First-principles data

When 1T-niobium(IV) sulfide is calculated with rVV10, the unit-cell volume (Z = 1) is 59.79 Å³ and the volume per atom is 19.93 Å³. When As2Se3 (R-3m) is calculated with vdW-DF-cx, the unit cell volume (hexagonal axes, Z = 3) is 338.1 Å³. We ran PET-OMAD-S (machine-learned potential) on GeO4Ti (No. 119) and found that its conventional cell volume is 132.5 Å³, its number of formula units Z is 2 and its volume per atom is 11.04 Å³. When In3GaS6 (I41/amd) is calculated with DFT (r2SCAN), the unit cell volume is 1821 Å³ and the number of formula units Z is 8. When PbTi2 (No. 63) is calculated with DFT (r2SCAN), the volume of the conventional unit cell (Z = 4) is 229.2 Å³. When AgRhS2 (P63/mmc) is calculated with r²SCAN+rVV10, the unit-cell volume (8 atoms) is 152.4 Å³. When rhombohedral germanium(II) telluride is calculated with PW91, the unit cell volume (hexagonal axes) is 167.7 Å³ and the number of atoms in the cell is 6. We ran hybrid DFT (HSE06) on AgAlS2 (silver thioaluminate) (No. 156) and found that its unit-cell volume (Z = 1) is 73.55 Å³. When La6ZnGaIn4 (I4/mmm) is calculated with SevenNet-l3i5 (machine-learned potential), the unit cell volume (Z = 2) is 709.2 Å³ and the volume per atom is 29.55 Å³. When Co3IrY2 (No. 166) is calculated with r²SCAN+rVV10, the volume of the conventional unit cell (hexagonal axes) is 288.8 Å³ and the number of atoms in the cell is 18. When PtRhScSn (No. 119) is calculated with DFT (PBEsol), the unit cell volume is 132.3 Å³ and the number of formula units Z is 2. When h-BN (P63/mmc) is calculated with GFN1-xTB (tight binding), the volume of the conventional unit cell (Z = 2) is 36.73 Å³.